First-principles data

r2SCAN+rVV10 predicts that Cs₂Cu₄Te₉ (space group R3) has a net magnetic moment of 0.00 μB/formula unit. hybrid DFT (HSE06) predicts that HfNbVWO₈ (space group Pmmm) (remark: another spin order may be lower) has a net magnetic moment of 3.21 μB per formula unit.